First-principles data

crystal; symmetry; theory; result
rock-salt AlN; -; DFT (PBE); "volume of the conventional unit cell 67.37 Å³; number of formula units Z 4; volume per atom 8.422 Å³"
tetragonal TaP; #109; DFT (PBEsol); "unit cell volume 123.6 Å³; number of formula units Z 4; volume per atom 15.44 Å³"